Simulation summary

r2SCAN gives delafossite LuAgO2 (R-3m) (at 600 K) a wavenumber below which vibrational modes carry 50% of the heat current of 73 cm-1 and a wavenumber below which vibrational modes carry 90% of the heat current of 196 cm-1.
r2SCAN predicts that La21Fe8C12Bi7 (No. 225) has an E_f of -0.61 eV atom⁻¹.
r²SCAN+rVV10 gives Er2OBr3 (C2/m) (remark: 4f levels left out) a ΔE_hull of 13 meV atom⁻¹ and a crystal density of 6.69 g/cm3.
HSE06 with spin–orbit coupling gives holes in BaP10 (Cmc21) a Seebeck coefficient (1e+18 cm⁻³ doping, 600 K) of 670 μV/K, a Seebeck coefficient (1e+19 cm⁻³ doping, 600 K) of 472 μV/K, a Seebeck coefficient (1e+20 cm⁻³ doping, 600 K) of 278 μV/K and a Seebeck coefficient (1e+21 cm⁻³ doping, 600 K) of 105 μV/K.